First-principles data

Q: What does r2SCAN shifted to the HSE06 gap give for LiPdRhF6 (space group P-31c)?
A: The refractive index n (λ → ∞) is 1.84, the electronic part of the relative permittivity (εel) is 3.39, the 589 nm refractive index is 1.93, the static electronic birefringence is 0.015, the birefringence at a wavelength of 589 nm is 0.033 and the V-number is 10.

Task: estimate the r²SCAN result for LaNi4ZnGa2 (space group R-3m).
Answer: lightness in the CIE L*a*b* color space 82, a* (CIELAB colour) 0.00, CIELAB b* (+ yellow, − blue) 9 and C* 9